r2SCAN run on BiRhS (P2_13) finished: hole polaron coupling constant (Froehlich alpha) = 0.150, Eb (hole polaron) = 3.3 meV, effective mass of the hole polaron = 0.39 m_0, averaged LO-phonon energy ELO = 22 meV
r2SCAN+rVV10 run on P42/mnm CrO2(100) on Pnnm PtGe2(110) finished: work of separation per unit area = 2.06 J m⁻², minimum distance across the interface d_min = 1.83 Å, contact potential difference (CPD) = 1.92 eV